Simulation summary

| formula | space group | method | volumetric cohesive energy from auxiliary-field quantum Monte Carlo [eV/Å³] |
|---|---|---|---|
| orthorhombic Be2CON2 | Pmc21, orthorhombic | derived from r2SCAN and from AFQMC on cohesion (with the RPA's size correction) | 0.814 |